Computed values

KErTe<sub>2</sub> [R-3m], (10-14) surface plane, terminated by Te over KEr; r²SCAN+rVV10 (remark: 4f levels left out); calculated gap at face: 1.58 eV
La<sub>5</sub>Mg<sub>4</sub>In [P4/mmm]; r2SCAN meta-GGA; bulk modulus: 35 GPa
6H-SiC(000-1) contacted by MoIr; r2SCAN meta-GGA; interface energy: 1.31 J/m²
MgScAuPt [P4mm]; TM; volume: 17 Å³/atom
LiHfNiAl [F-43m]; r²SCAN shifted to the HSE06 gap; refractive index at long wavelengths: 4.45; electronic permittivity: 19.8; refractive index at 589 nm: 4.46; onset of direct absorption at 1 per μm: 1.62 eV; calculated onset above band gap: 0.58 eV; onset of direct absorption at 10 per μm: 1.68 eV
CdCON<sub>2</sub>H<sub>4</sub>Cl<sub>2</sub> [P-1], S<sub>N</sub>, crystallographic site 2i, (x, y, z) = (0.48, 0.06, 0.8); r²SCAN+rVV10 with HSE06 band edges; zero phonon line (hole capture at charge -1): 2.83 eV; relaxation energy (hole capture at charge -1): 1.58 eV; emission peak if radiative (hole capture at charge -1): 1.25 eV; emission width at 300 K (hole capture at charge -1): 0.74 eV
Ti<sub>2</sub>FeCo [Fm-3m]; r2SCAN meta-GGA; shear modulus: 88.5 GPa; Young's modulus: 222 GPa; Poisson ratio: 0.25; density: 6.60 g/cm³; hydrostatic bulk modulus: 150 GPa; universal anisotropy index: 0.05
ordered Sr<sub>0.75</sub>Ca<sub>0.25</sub>Se [Cmmm], electrons as charge carriers; HSE06 + SOC; Seebeck coefficient at 900 K (doping 1e+18 per cm³): -631 μV/K; Seebeck coefficient at 900 K (doping 1e+19 per cm³): -433 μV/K; Seebeck coefficient at 900 K (doping 1e+20 per cm³): -240 μV/K; Seebeck coefficient at 900 K (doping 1e+21 per cm³): -86 μV/K
Pd<sub>12</sub>In<sub>3</sub>Sn [P4/mmm], Pb<sub>In</sub> (site 1 of 2), 1 of 6 replaced; DFT (PBEsol); substitution energy: 0.6 eV
BaMg<sub>4</sub>Ag<sub>2</sub> [P4<sub>2</sub>/mnm]; r2SCAN meta-GGA; elastic constant (C11): 50.9 GPa; elastic constant (C12): 30.6 GPa; elastic constant (C13): 36.5 GPa; elastic constant (C33): 58.0 GPa; elastic constant (C44): 28.8 GPa; elastic constant (C66): 20.4 GPa
amorphous Si24Ge22S48Te6; r²SCAN+rVV10 (remark: a learned potential made the glass); density: 2.806 g/cm³; Young's modulus: 21.691 GPa; mean coordination: 2.890; mean bond length: 2.291 Å; formation energy: -0.360 eV/atom
MnSb(10-10)/NaBr(100) interface, coincidence cell 2; r²SCAN+rVV10; shortest distance across: 3.55 Å; interface dipole: 0.258 eV